First-principles data

- Zr2CoAs2 (P63/mmc): r2SCAN volume of the conventional unit cell (Z = 2) 174.3 Å³